Simulation summary

Within r2SCAN+rVV10, Ba4RhAuZn2 (P-6m2) is found to have an ω_p of 2.07 eV, a root mean square (RMS) electron velocity on the Fermi surface of 3.51 ×10⁵ m/s, a λ × ρ_0 of 45.0 ×10⁻¹⁶ Ω m², a minimum unscreened plasma frequency of 2.06 eV, a max. plasma freq. of 2.08 eV and a resistivity–mean free path product along the best axis of 44.8 ×10⁻¹⁶ Ω m².

YbPdAs (P-62m) was studied in r²SCAN, where its occupied As 4s band centre relative to E_F equals -11.37 eV, its As 4p orbital occupancy per atom equals 3.6 and its occupied As 4p band centre relative to E_F equals -3.37 eV.

tetragonal dibarium magnesium disilicate was studied in r²SCAN, where its position of the strongest Raman peak equals 888 cm^-1, its area percentage of the strongest Raman peak equals 25, its Raman efficiency dS/dΩ of the most intense line equals 21 ×10⁻⁹ per cm per sr, its Raman efficiency (total) equals 81 ×10⁻⁹ per cm per sr and its average high-frequency dielectric constant ε_∞ equals 2.82.

Within r²SCAN, orthorhombic PbZnCs2 (Cmcm) is found to have an average QTAIM atomic volume of Cs of 45.3 Å3, an average QTAIM atomic volume of Zn of 33.6 Å3 and an average QTAIM atomic volume of Pb of 57.0 Å3.

Within r²SCAN, monoclinic Cu2Pd8Mg (C2/m) is found to have an imaginary part of the dielectric constant due to interband transitions at 0.5 eV of 81, an imaginary part of the dielectric constant due to interband transitions at 0.75 eV of 63, an imaginary part of the dielectric constant due to interband transitions at 1 eV of 50, an imaginary part of the dielectric constant due to interband transitions at 1.25 eV of 40, an imaginary part of the dielectric constant due to interband transitions at 1.5 eV of 29 and an imaginary part of the dielectric constant due to interband transitions at 2 eV of 19.

triclinic Si10B11 (P-1) (ISPIN = 1) was studied in r²SCAN, where its volume per atom equals 13.3 Å^3/atom.

orthorhombic Hg3CdTe4 (Pmn21) (-1.5% isotropic strain within the (001) plane) was studied in HSE, where its computed bandgap equals 0.33 eV.

The point defect F_S in orthorhombic ZnMg2Se2S (Cmc21) (in the growth environment that most promotes this defect) was studied in r2SCAN with HSE06 band edges, where its energy of defect formation with the Fermi level at the gap centre equals 1.09 eV.

cubic iron ditelluride (FeTe2) (Pa-3) was studied in r²SCAN (remark: the magnetic order is undecided), where its magnetic moment equals 0.00 μB per atom.

Within PBEsol+U, tetragonal Yb2Ba3O5Te (P4/mmm) (remark: has imaginary modes; without LO-TO splitting) is found to have a highest optical phonon frequency at Γ of 681 cm^-1.

Within r2SCAN+U, monoclinic CoNaCs2F6 (C2/m) is found to have an EFG V_zz (Na) of -0.24 ×10²¹ V/m², a quadrupole asymmetry parameter for sodium of 0.12, an unsigned quadrupole coupling constant (QCC) of Na of 0.602 MHz and a maximum sodium nuclear quadrupole resonance (NQR) frequency of 0.302 MHz.

Within r²SCAN, monoclinic tristrontium tellurate (Sr3TeO6) (P21/c) (temperature: 600 K) is found to have a phonon frequency below which 50% of the heat is carried for a grain size of 100 nm of 57 cm^-1 and a phonon frequency below which 90% of the heat is carried for a grain size of 100 nm of 197 cm^-1.

monoclinic UKRb2Br6 (C2/m) was studied in r2SCAN+U shifted to the HSE06 gap, where its RI at 589 nm (along b) equals 1.73, its refractive index at 50° from [001] at a wavelength of 589 nm equals 1.73 and its refractive index at 589 nm in a direction 16° from the a axis equals 1.74.

Y4MnGe8 (Pmm2) was studied in r²SCAN, where its Y 4d PDOS at E_F (states/eV/Y atom) equals 0.35, its Mn 3d PDOS at E_F (states/eV/Mn atom) equals 0.59, its Ge 4s PDOS at E_F (states/eV/Ge atom) equals 0.022 and its Ge 4p PDOS at E_F (states/eV/Ge atom) equals 0.23.

Within r2SCAN+rVV10, trigonal AlGaNi2S5 (P-3m1) (remark: the magnetic order is undecided) is found to have a largest atomic magnetic moment of 1.42 μB and a J_s of 0.14 T.

Within GGA-PBEsol, SrIrAs (P63/mmc) is found to have a frequency of the lowest Γ-point optical mode (negative values denote imaginary frequencies) of 51.44 cm^-1.